## LaLuSbBi (Cm)
DFT-HSE06 results
unit cell volume (Z = 2): 258.4 Å³

## ReMoO6 (P4/mmm)
DFT-PBEsol results
volume of the unit cell: 107.8 Å³
number of atoms in the cell: 8

## CrVBi2 (P-3m1, No. 164)
DFT-PBEsol results
unit cell volume: 87.00 Å³
number of atoms in the cell: 4
volume per atom: 21.75 Å³

## GeSn3 (P-4m2, No. 115)
GFN1-xTB (tight binding) results
volume of the conventional unit cell: 124.2 Å³
number of formula units Z: 1
volume per atom: 31.05 Å³

## H-phase Ti2SC
MACE-MPA-0 (machine-learned potential) results
cell volume (8 atoms): 100.6 Å³

## HfTaNbZrO8 (Cmm2, No. 35)
DFT-r2SCAN results
unit cell volume: 294.9 Å³
number of formula units Z: 2
volume per atom: 12.29 Å³

## K2CdSnS4 (I-42m, No. 121)
DFT-PBEsol results
volume of the unit cell: 397.1 Å³
number of atoms in the cell: 16

## Ba3MgTe4 (P21/m)
DFT-r2SCAN results
volume of the unit cell: 631.7 Å³
number of formula units Z: 2
volume per atom: 39.48 Å³

## Sc2PdAg (Fm-3m, No. 225)
WC results
volume of the conventional unit cell: 293.6 Å³
number of formula units Z: 4
volume per atom: 18.35 Å³

## L10 TiGa
DFT-PBE results
unit cell volume (2 atoms): 31.48 Å³

## Cs2PtAs2 (Cmcm, No. 63)
r2SCAN+rVV10 results
unit cell volume: 662.6 Å³
number of atoms in the cell: 20

## ScMoSi (P-62m, No. 189)
DFT-r2SCAN results
conventional cell volume (Z = 3): 151.4 Å³